Computed values

Task: estimate the PET-OMat-S (machine-learned potential) result for monoclinic Ta5VC2N4 (Cm).
Answer: unit-cell volume 274.8 Å³ and number of atoms in the cell 24

Q: What does WC give for anatase-type zirconium(IV) oxide (I41/amd)?
A: The unit-cell volume is 170.3 Å³ and the number of atoms in the cell is 12.